Fe4Ge (I4/m) was studied in DFT-r2SCAN, where its volume scaling exponent of the magnetic moment equals 0.71.
Within r2SCAN+U, Sr5Fe3W2O15 (I4/m, #87) is found to have a volume scaling exponent of the magnetic moment of -0.09 and a B of 156 GPa.